a search for hops corrected in HSE06 (with a learned potential, which alone relaxed some or all structures) predicts that BaMg2F6 in Pnma, #62 (ion: F, by: vacancy, directions: 1) (remark: here with no correction for the supercell's size) has a migration barrier for F by vacancies along the easiest path, by HSE06 of 0.765 eV.